Calculated properties

At the r2SCAN level, monoclinic zirconium dioxide (space group C2/m, #12) shows a total magnetic moment per formula unit of 0.00 μB.
According to r2SCAN+U, monoclinic U3Na9Si4O20F2 (space group P2/m, #10) has a total magnetic moment per formula unit of 1.00 μB.
At the PBE level, L12 PtFe3 shows a total magnetic moment per formula unit of 8.51 μB.
According to r2SCAN+U, monoclinic Fe2FrCl7 (space group Cm, #8) has a total magnetic moment per formula unit of 0.00 μB.
According to PBE, cubic WK2Br6 (space group Fm-3m, #225) has a total magnetic moment per formula unit of 2.00 μB.
According to TPSSh, tetragonal MnMgSe2 (space group P-4m2, #115) (remark: other calculations of this phase find no net moment) has a total magnetic moment per formula unit of 5.0 μB.
At the LDA level, orthorhombic Ni5Pd4Fe2Mn (space group Pmm2, #25) (remark: another spin order may be lower) shows a total magnetic moment per formula unit of 13.85 μB.
According to r2SCAN+rVV10, CeNi2Al3 (space group P6/mmm) (remark: in its own antiferromagnetic order) has a total magnetic moment per formula unit of 0.00 μB.
According to LDA, triclinic Li3NaSiO4 (space group P1, #1) has a total magnetic moment per formula unit of 0.00 μB.
According to r2SCAN, rhombohedral Mn4HgS2Te3 (space group R3m, #160) (remark: not the ground state) has a total magnetic moment per formula unit of 20.0 μB.
At the r2SCAN level, tetragonal NiPt2Ge (space group P4/mmm, #123) shows a total magnetic moment per formula unit of 0.00 μB.
At the r2SCAN level, hexagonal Tl2K (space group P6/mmm, #191) shows a total magnetic moment per formula unit of 0.00 μB.
According to r2SCAN, monoclinic IrV2Ti8 (space group C2/m, #12) has a total magnetic moment per formula unit of 0.00 μB.
At the PBEsol level, monoclinic Ta4O (space group P2/c, #13) shows a total magnetic moment per formula unit of 0.00 μB.
At the RPBE level, tetragonal Zn3Mn (space group P4/mmm, #123) shows a total magnetic moment per formula unit of 0.00 μB.
At the r2SCAN level, orthorhombic praseodymium scandate (remark: 4f moments left out) shows a total magnetic moment per formula unit of 0.00 μB.
According to PBEsol, Mn3IrN (space group P-4m2) has a total magnetic moment per formula unit of 0.00 μB.
According to r2SCAN, monoclinic Ru2AlSr6O12 (space group C2/m, #12) has a total magnetic moment per formula unit of 0.00 μB.
According to HSE06, rhombohedral CrLaH6 (space group R-3m, #166) has a total magnetic moment per formula unit of 0.00 μB.
At the r2SCAN level, rhombohedral ReKBr6 (space group R-3, #148) (remark: another spin order may be lower) shows a total magnetic moment per formula unit of 2.0 μB.
According to r2SCAN, GaZr4Se8 (space group R-3m) has a total magnetic moment per formula unit of 0.00 μB.
At the r2SCAN level, tetragonal CoUAs2 (space group P4/nmm, #129) shows a total magnetic moment per formula unit of 0.58 μB.
According to r2SCAN, ScAlTe3 (space group Cmc21) has a total magnetic moment per formula unit of 0.00 μB.
According to r2SCAN, rhombohedral Mo2InN3 (space group R3m, #160) has a total magnetic moment per formula unit of 0.00 μB.
According to r2SCAN, LiCrZrS4 (space group Imma) has a total magnetic moment per formula unit of 0.00 μB.
According to PBE+U, orthorhombic Cr2PtO4 (space group Imma, #74) (remark: another spin order may be lower) has a total magnetic moment per formula unit of 6.71 μB.
According to r2SCAN+U+rVV10, monoclinic V5MnCl12 (space group C2/m, #12) has a total magnetic moment per formula unit of 0.00 μB.
According to r2SCAN, hexagonal YLiSi (space group P-6m2, #187) has a total magnetic moment per formula unit of 0.47 μB.
According to r2SCAN, tetragonal TiSc2Si (space group P42/n, #86) has a total magnetic moment per formula unit of 0.00 μB.
At the r2SCAN+rVV10 level, triclinic AlSrLi3O4 (space group P-1, #2) shows a total magnetic moment per formula unit of 0.00 μB.
According to PBE, rhombohedral Ni12PtFe2Mn (space group R-3m, #166) (remark: another spin order may be lower) has a total magnetic moment per formula unit of 16.14 μB.
According to rev-vdW-DF2, trigonal MoHfTe2SeS (space group P-3m1, #164) has a total magnetic moment per formula unit of 0.00 μB.